DFT results

- C15 Laves phase Pd2Ba (space group Fd-3m): r²SCAN + spin-orbit coupling (remark: The undoped crystal's own electrons and holes change the coefficient by 10 μV/K or more up to 10²⁰ per cm³ at 300 K, up to 10²⁰ at 600 K and up to 10²¹ at 900 K, and the second set's often at heavier doping and lower temperature too. Those values, of which some even have their sign reversed, hang on the overlap, and on giving electrons and holes the same relaxation time. HSE06 gives these bands no gap) intrinsic electrical conductivity divided by the relaxation time at 300 K 79 ×10¹⁸ per Ω m s, intrinsic electrical conductivity divided by the relaxation time at 600 K 80 ×10¹⁸ per Ω m s, intrinsic electrical conductivity divided by the relaxation time at 900 K 83 ×10¹⁸ per Ω m s
- In5As3Se3 (space group Pmm2): HSE06 + spin-orbit coupling undoped electrical conductivity over relaxation time along the a axis at 600 K 0.0015 ×10¹⁸ per Ω m s, undoped electrical conductivity over relaxation time along the a axis at 900 K 0.042 ×10¹⁸ per Ω m s, intrinsic σ/τ along b at 600 K 0.0011 ×10¹⁸ per Ω m s, intrinsic σ/τ along b at 900 K 0.030 ×10¹⁸ per Ω m s, intrinsic c-axis conductivity normalised by the relaxation time τ at 600 K 0.0010 ×10¹⁸ per Ω m s, intrinsic c-axis conductivity normalised by the relaxation time τ at 900 K 0.029 ×10¹⁸ per Ω m s